DFT results

Task: estimate the mBEEF result for BaNiO3 (No. 186).
Answer: unit-cell volume 135.2 Å³ and number of atoms in the cell 10

Task: estimate the LDA result for LiZnP (F-43m).
Answer: unit-cell volume (Z = 4) 175.3 Å³ and volume per atom 14.61 Å³

Q: What does r2SCAN give for diamond-cubic Ge (Fd-3m)?
A: The unit-cell volume (8 atoms) is 182.6 Å³.

Q: What does MACE-MPA-0 (machine-learned potential) give for Al4HfGeSi2O14 (No. 8)?
A: The unit-cell volume (44 atoms) is 490.3 Å³.